First-principles data

[HSE06 hybrid DFT] α-GeTe (space group R3m, #160): HSE06 density-of-states hole mass m_dh = 0.83 m0, HSE06 hole complexity factor = 8.3, HSE06 hole effective mass along the lightest direction = 0.19 m0, HSE06 hole effective mass along the heaviest direction = 0.25 m0, min[E_VB1(k) − E_VB2(k)] for the top two valence bands near the VBM (HSE06) = 1.40 eV, assured hole Fermi surface complexity factor (HSE06) = 8.3
[r2SCAN+rVV10 with HSE06 band edges] hexagonal PtO₂ (space group P6₃mc, #186), nitrogen dopant on an oxygen site, 2b position, fractional coordinates 1/3, 2/3, 0.39, at the chemical potentials of the compound's decomposition products: formation energy in the +1 charge state with the Fermi level at the valence band maximum = 2.43 eV, formation energy in the 0 charge state with the Fermi level at the valence band maximum = 3.04 eV, formation energy in the -1 charge state with the Fermi level at the valence band maximum = 4.94 eV
[r2SCAN+rVV10] amorphous Ge25Si6Te41Se28 (remark: a learned potential made the glass): high-frequency dielectric constant = 10.6, static permittivity ε_s = 16.0
[r2SCAN meta-GGA] hexagonal ThNiBa₂O₆ (space group P6₃/mmc, #194): net spin moment = 0.0 Bohr magnetons per atom
[DD-RSH-CAM] ScAlN2 (space group Pmc21), N vacancy, site 2a at 0 0.18 0.56: transition level ε(+3/+2) measured from the VBM = 1.09 eV, transition level ε(+3/+2) measured down from the CBM = 3.61 eV, transition level ε(+2/+1) measured from the VBM = 1.67 eV, transition level ε(+2/+1) measured down from the CBM = 3.02 eV, transition level ε(+1/0) measured from the VBM = 3.25 eV, transition level ε(+1/0) measured down from the CBM = 1.45 eV
[r2SCAN meta-GGA] tetragonal GaAuZr₂ (space group P4/mmm, #123): ⟨q_Bader⟩(Zr) = 1.19 e, ⟨q_Bader⟩(Au) = -1.30 e, ⟨q_Bader⟩(Ga) = -1.07 e
[r2SCAN meta-GGA] monoclinic Ti₂ZrTe₄ (space group C2/m, #12): mean Ti spin magnetic moment including the spin polarization it induces = 0.81 μB
[DFT-LDA] hexagonal Ag₅Pt (space group P6̄2m, #189) (remark: doubtful: it includes the strain energy of another functional's geometry): formation energy from the elements = 0.0 eV/atom
[PET-MAD-S 1.6 (machine-learned potential)] Ta3WS6 (space group R3), +2.4% uniaxial strain along [11-20], other dimensions held: energy relative to the unstrained structure = 5.051 meV/atom, uniaxial tensile stress (negative in compression) = 3.558 GPa
[r2SCAN+U] Cr2ZrTaO8 (space group Cmmm): saturation magnetization = 0.44 T, spin polarization at E_F = 100 %
[r2SCAN meta-GGA] rhombohedral AlPt₆Sr₂B (space group R3̄m, #166): 400–700 nm absorption cross section per volume of a sphere in water in the small-particle limit = 16 μm²/μm³, 700–1350 nm absorption cross section per volume of a sphere in water in the small-particle limit = 3.9 μm²/μm³
[r2SCAN meta-GGA] NbRuPt (space group Cmcm): 400–700 nm absorption cross section per volume of a sphere in water in the small-particle limit = 8.7 μm²/μm³, 700–1350 nm absorption cross section per volume of a sphere in water in the small-particle limit = 3.2 μm²/μm³
[r2SCAN meta-GGA] tetragonal NbCu₃O₄ (space group I4̄2m, #121): CIE L* = 65, color coordinate a* = -3, b* value = -8, chroma C* = 9
[HSE06 hybrid DFT] rhombohedral Sn₆AuCo₃ (space group R3̄m, #166): atomic volume = 19 Å3/atom
[r2SCAN meta-GGA] tetragonal BiAlPt₂Zr₂ (space group I4̄2d, #122), temp. 300 K: median mean free path of heat carriers = 120 nm, κ-weighted median phonon speed = 2.3 km s⁻¹, median heat-carrier lifetime = 43 ps
[r2SCAN meta-GGA] α-Fe2O3 (space group R-3c): site magnetic moment (max.) = 3.70 μB, saturation magnetization = 0.00 T, ferromagnetic stabilization energy relative to the lowest competing magnetic order = -398 meV per magnetic atom; vs measured: ordered moment 4.9 μB (hematite, for Fe, bulk), saturation magnetisation 0.002513 T (hematite (α), approximate, variable; weak spontaneous magnetisation from spin canting and defects)
[r2SCAN meta-GGA] (010)-oriented orthorhombic In₄Pd₂Y₅ surface (space group Pbam, #55), outermost layer a half layer of Y, subsurface In and Y: direction-averaged surface stress (tensile positive) = 0.9 N/m
[r2SCAN meta-GGA] tetragonal IrMoHf₂ (space group P4/mmm, #123): electronic density of states N(E_F) with SO coupling = 0.72 per eV per atom
[r2SCAN+SOC] BaSrO2 (space group R-3m), electrons: (PF/τ)_max (300 K) = 11 ×10¹⁰ W/(m K² s), (PF/τ)_max (600 K) = 30 ×10¹⁰ W/(m K² s), (PF/τ)_max (900 K) = 55 ×10¹⁰ W/(m K² s)
[dielectric-dependent PBE0] amorphous Al₀.₇La₀.₃O₁.₅ in contact with InGaAs₂ (remark: a learned potential made the glass; this method failed its lab check): calculated insulator band gap = 6.485 eV
[r2SCAN+SOC] Co6Ge2P (space group P-62m): net spin magnetization = 0.62 T
[HSE06 hybrid DFT] Ba4YCuW2O12 (space group P4/mmm): calculated E_gap = 1.4 eV
[HSE06 hybrid DFT] TlMnBrCl2 (space group P4/mmm): size of the largest magnetic moment inside any manganese atomic sphere = 4.42 μB
[r2SCAN meta-GGA] trigonal In₂Pd₂CaBa (space group P3̄m1, #164): absolute value of eQV_zz/h at the calcium nucleus = 2.53 MHz, position of the highest-frequency peak in the calcium NQR spectrum = 0.543 MHz, main component V_zz of the EFG tensor at Pd = 4.32 ×10²¹ V/m², Pd-site field-gradient asymmetry parameter = 0.00, absolute value of eQV_zz/h at the palladium nucleus = 69.0 MHz, position of the highest-frequency peak in the palladium NQR spectrum = 20.7 MHz
[DFT (PBEsol)] hexagonal Al₃CoSc₃Ge₂ (space group P6̄2m, #189): minimum optical phonon frequency ω_min at the Γ point (imaginary modes negative) = 168.1 cm⁻¹, phonon-limited basal-plane resistivity at 300 K = 31.95 micro-ohm cm, phonon-limited resistivity along the c axis at 300 K = 30.01 micro-ohm cm, λ = 0.210, mean free path l_e of conduction electrons at 300 K = 9.086 nm
[SevenNet-0 (machine-learned potential)] rhombohedral Al₄CuCoW₂ (space group R3̄m, #166): minimum optical phonon frequency ω_min at the Γ point (imaginary modes negative) = -76.00 cm⁻¹
[HSE06 hybrid DFT] tetragonal AlGaBeSe₄ (space group I4̄, #82), under biaxial strain of -1.6% in the (001) plane: minimum optical phonon frequency ω_min at the Γ point (imaginary modes negative) = 95.95 cm⁻¹
[WC] trigonal FeBaSbO₆ (space group P312, #149), magnetic ordering: ferromagnetic: max. atomic spin moment m_s = 2.289 μB
[PET-OMat-S (machine-learned potential)] trigonal Sn₃Cd₃S₂Se₄ (space group P3̄m1, #164): formation energy from the elements = -0.5 eV/atom
[r2SCAN meta-GGA] orthorhombic Al₂GaPdRh₂Hf₃ (space group Amm2, #38): main component V_zz of the EFG tensor at Rh = 16.7 ×10²¹ V/m², Rh-site field-gradient asymmetry parameter = 0.23, main component V_zz of the EFG tensor at Pd = 9.01 ×10²¹ V/m², Pd-site field-gradient asymmetry parameter = 0.03, absolute value of eQV_zz/h at the palladium nucleus = 144 MHz, position of the highest-frequency peak in the palladium NQR spectrum = 43.1 MHz
[r2SCAN+rVV10 with HSE06 band edges] monoclinic SnPt₂S₆ (space group C2/m, #12), antisite tin on the platinum sublattice, under the most favorable growth conditions for the defect: formation energy with the Fermi level at midgap = 0.15 eV
[r2SCAN meta-GGA] tetragonal InFeSc₂ (space group P4/mmm, #123): mass density = 5.56 g cm⁻³